{"formula": "gallium antimonide", "case": "+3% uniaxial strain along [001]", "xc": "PW91", "strain energy per atom [meV per atom]": 4.379, "σ (uniaxial, tension positive) [GPa]": 1.696}
{"formula": "W3MoS8", "sg": "Imm2", "case": "+4.5% shear strain between [001] and [010]", "xc": "GFN1-xTB (tight binding)", "strain energy per atom [meV per atom]": 1.108, "τ_shear [GPa]": 0.408}
{"formula": "tetragonal ordered Cd0.5Zn0.5S", "sg": "P-4m2", "case": "-1.2% biaxial strain in the (001) plane", "xc": "PET-OMAD-S+D3(BJ) (machine-learned potential)", "strain energy per atom [meV per atom]": 1.250, "average in-plane stress (tensile positive) [GPa]": -0.798}
{"formula": "HfSiC2", "sg": "P-4m2", "case": "+1% biaxial strain in the (001) plane", "xc": "PBE", "strain energy per atom [meV per atom]": 1.837, "average in-plane stress (tensile positive) [GPa]": 2.509}
{"formula": "monoclinic ordered CaW0.5Mo0.5O4", "sg": "C2", "case": "-3.6% uniaxial strain along [010]", "xc": "PET-MAD-S 1.6+D3(BJ) (machine-learned potential)", "strain energy per atom [meV per atom]": 0.970, "σ (uniaxial, tension positive) [GPa]": -0.274}
{"formula": "trigonal Al3Cu2", "sg": "P-3m1", "case": "-2% biaxial strain in the (0001) plane", "xc": "EAM (force field)", "strain energy per atom [meV per atom]": 13.49, "average in-plane stress (tensile positive) [GPa]": -7.759}
{"formula": "AgIn", "sg": "P4/mmm", "case": "+1.2% biaxial strain in the (001) plane", "xc": "PET-OMat-S (machine-learned potential)", "strain energy per atom [meV per atom]": 2.023, "average in-plane stress (tensile positive) [GPa]": 1.145}
{"formula": "Nowotny–Juza lithium zinc phosphide", "case": "-1.5% uniaxial strain along [001]", "xc": "PET-MAD-S 1.6 (machine-learned potential)", "strain energy per atom [meV per atom]": 1.311, "σ (uniaxial, tension positive) [GPa]": -1.789}
{"formula": "orthorhombic CoMnB4", "sg": "Pmm2", "case": "+2.4% biaxial strain in the (001) plane", "xc": "CHGNet 0.3.0 (machine-learned potential)", "strain energy per atom [meV per atom]": 9.967, "average in-plane stress (tensile positive) [GPa]": 8.435}
{"formula": "rutile tin dioxide", "sg": "P4_2/mnm", "case": "-1% biaxial strain in the (001) plane", "xc": "MACE-MPA-0 (machine-learned potential)", "strain energy per atom [meV per atom]": 2.081, "average in-plane stress (tensile positive) [GPa]": -2.698}
{"formula": "trigonal GaInScN3", "sg": "P3m1", "case": "+2.25% biaxial strain in the (0001) plane", "xc": "PET-MAD-S 1.6+D3(BJ) (machine-learned potential)", "strain energy per atom [meV per atom]": 16.53, "average in-plane stress (tensile positive) [GPa]": 10.34}
{"formula": "orthorhombic iron diselenide", "case": "+1.2% biaxial strain in the (100) plane", "xc": "PBEsol", "strain energy per atom [meV per atom]": 4.008, "average in-plane stress (tensile positive) [GPa]": 3.412}
{"formula": "indium phosphide", "case": "+2% biaxial strain in the (111) plane, other dimensions held", "xc": "PW91", "strain energy per atom [meV per atom]": 9.195, "average in-plane stress (tensile positive) [GPa]": 2.695}
{"formula": "trigonal ordered Mg0.5Zn0.5O", "sg": "P3m1", "case": "+0.75% biaxial strain in the (0001) plane", "xc": "LDA", "strain energy per atom [meV per atom]": 0.907, "average in-plane stress (tensile positive) [GPa]": 1.580}
{"formula": "alpha-germanium telluride", "case": "+1.5% biaxial strain in the (0001) plane", "xc": "rSCAN", "strain energy per atom [meV per atom]": 3.390, "average in-plane stress (tensile positive) [GPa]": 1.342}
{"formula": "monoclinic B2NP", "sg": "Cm", "case": "+1.5% uniaxial strain along [010], other dimensions held", "xc": "r2SCAN+D3(BJ)", "strain energy per atom [meV per atom]": 3.665, "σ (uniaxial, tension positive) [GPa]": 8.566}